Computed values

1. Y3Cu3Sb4 [I-43d]: r²SCAN (remark: signs depend on the cell's orientation) piezoelectric matrix element e14 (stress-charge form) -0.74 C m⁻²
2. Hf3Mo2Pd [Cmmm]: r²SCAN PDOS(EF) of hafnium 5d orbitals per eV per atom of Hf 0.62, PDOS(EF) of molybdenum 4d orbitals per eV per atom of Mo 1.61, PDOS(EF) of palladium 4d orbitals per eV per atom of Pd 0.23
3. Ti2TlC MAX phase, holes in the valence band: HSE06+SOC peak relaxation-time-normalized power factor at room temperature 2.5 ×10¹⁰ W/(m K² s), peak relaxation-time-normalized power factor at 600 K 9.9 ×10¹⁰ W/(m K² s), peak relaxation-time-normalized power factor at 900 K 19 ×10¹⁰ W/(m K² s)
4. MgSb2Se4 [Pnma]: r²SCAN magnetic moment per atom 0.00 Bohr magnetons per atom